Simulation summary

GaAl4PAs4 in Imm2, at 6 GPa by GFN1-xTB (tight binding) => lowest q = 0 optical phonon frequency ν_opt (minus sign if imaginary) 25.86 cm^-1
Ca2Pd5SnGe2 in P4/mbm by r²SCAN => interband part of Im ε(ω) at a photon energy of 3 eV 7.7, interband part of Im ε(ω) at a photon energy of 5 eV 6.6
CsNaTiO3 in Cmcm, at 600 K by r²SCAN => third- to second-order force ratio F3/F2 in percent at classical thermal displacements 24, four-phonon share of heat-carrying phonon scattering in per cent 18, percent of lattice heat conduction due to interband phonon tunneling 17
Tl2MnSnTe4 in I-42m, -2% biaxial strain in the (001) plane by r²SCAN => largest atomic spin magnetic moment 4.370 μB, E_strain 3.980 meV per atom, mean in-plane stress σ∥ (positive = tensile) -0.943 GPa
Mn2FeGe3 in Cmmm by r²SCAN => DOS near EF (about ±0.4 eV) 0.435 states/eV per atom, DOS spin polarization near EF -3.37 %, largest atomic spin magnetic moment 2.511 μB
Ba4Ir2O9 in P-3m1 by r²SCAN => N(EF) with SOC 0.21 per eV per atom
CrMnAu2 in I-4m2 by r²SCAN => magnetic moment on the chromium atom -3.70 μB, magnetic moment on the manganese atom 4.09 μB
Cu3AlSe4 in I-42m by r²SCAN => average volume per atom 21 Å^3/atom
LaBi2O4Cl in P4/mmm by r²SCAN => average volume per atom 18 Å^3/atom
BaPdSc2Se4 in Cmcm by r²SCAN => distance to the convex hull 101 meV per atom, E_coh per atom 4.80 eV per atom, volumetric mass density 5.63 g/cm^3
C2H4Sb4 in Cc by rVV10 => lowest q = 0 optical phonon frequency ν_opt (minus sign if imaginary) 20.81 cm^-1
OsGe2 in C2/m by HSE06+D3 => average volume per atom 15 Å^3/atom
AgSnO(AsO4) in C2/c, As vacancy by r2SCAN with HSE06 band edges (remark: further charges may be stable) => (0/2−) transition level above the valence band 0.96 eV, (0/2−) transition level below the conduction band 1.33 eV
non-crystalline Ti0.39Al0.32Zr0.29Ox by r2SCAN+rVV10 (remark: a learned potential made the glass) => gravimetric density 4.241 g/cm^3, elastic modulus (E) 135.906 GPa, average cation coordination 5.567, mean nearest-neighbour bond distance 1.970 Å, formation energy per atom -3.378 eV per atom
Pt(001) coating on LiNbO3(11−20) (lithium niobate structure) by r2SCAN+rVV10 => interfacial separation 1.82 Å
Y2RuIrIn in Imm2 by r²SCAN => maximum ρλ over the transport axes 21.6 ×10⁻¹⁶ Ω m²
Li5SbS in P4/mmm by HSE => calculated smallest valence-to-conduction band separation at the same k-point 1.99 eV, calculated band gap with SOC 1.13 eV, calculated smallest direct gap including spin–orbit coupling (SOC) 1.82 eV
Y3InO6 in R-3, p-type transport by r2SCAN + SOC => Seebeck coefficient α for a doping density of 1e+18/cm³ at room temperature 747 μV K⁻¹, Seebeck coefficient α for a doping density of 1e+19/cm³ at room temperature 549 μV K⁻¹, Seebeck coefficient α for a doping density of 1e+20/cm³ at room temperature 351 μV K⁻¹, Seebeck coefficient α for a doping density of 1e+21/cm³ at room temperature 152 μV K⁻¹
cubic MgPd(100) grown on tetragonal BaTe2(112) by r2SCAN+rVV10 => shortest interatomic distance across the interface 2.66 Å, interfacial dipole energy 1.15 eV
monoclinic Y2GeO5(20-1) grown on rhombohedral ZrCl2(0001) by r2SCAN+rVV10 => work per unit area to separate the interface into two free surfaces 0.27 J m-2, shortest interatomic distance across the interface 2.75 Å, interfacial dipole energy 0.26 eV
La4OsBr4 in C2/c, 189Os Mössbauer spectrum by r2SCAN+rVV10 => osmium isomer shift δIS (rel. to Ir-189 source) -1.82 mm/s
Sc4BCl6 in Pbam by r²SCAN => interband part of Im ε(ω) at a photon energy of 3 eV 1.7, interband part of Im ε(ω) at a photon energy of 5 eV 1.3
Y3SbO7 in Cmcm, (011) slab by HSE06, as a correction to r2SCAN => HSE06 depth of the valence band maximum below the vacuum level 7.14 eV, surface HSE06 electron affinity 2.28 eV
Li4NbO5 in P-1 by r²SCAN (remark: the magnetic order is undecided) => site magnetic moment (max.) 0.53 μB, saturation magnetic polarisation Js 0.13 T, min(E_non-FM) − EFM 0.0 meV per magnetic atom
VSbSe4 in C2/m by r2SCAN+rVV10 => distance to the convex hull 14 meV per atom, E_coh per atom 3.63 eV per atom, volumetric mass density 5.55 g/cm^3, formation energy with SOC -0.533 eV per atom
Li2AgPSe2S2 in Fmm2 by r2SCAN+D4 (remark: doubtful) => me* 0.54 m_0
Sc2RhGa8 in P4/mmm, (113) slab by r²SCAN => surface energy γ 1.1 J m-2
HgCdPCl2 in C2/m by r2SCAN+rVV10 => electron effective mass me* at 11° from c 0.38 m_0, effective electron mass in the b direction 0.39 m_0, effective electron mass at 11° to the a* axis 0.47 m_0
Y2C electride in R-3m, +0.8% biaxial strain in the (0001) plane by HSE => lowest q = 0 optical phonon frequency ν_opt (minus sign if imaginary) 125.9 cm^-1
LiAgPtCl6 in P-31c by r²SCAN => electron mass m* in the basal (ab) plane 3.5 m_0, me* along c 1.3 m_0
La6AgGa5 in Immm by r²SCAN => zz component of the Ag electric-field-gradient tensor in its principal axis system 0.78 ×10²¹ V/m², asymmetry parameter of the electric field gradient at Ag 0.04
Pd2Cu2InSn in I4mm by PET-OMAD-S (machine-learned potential) (remark: without LO-TO splitting) => top zone-centre optical mode 211 cm^-1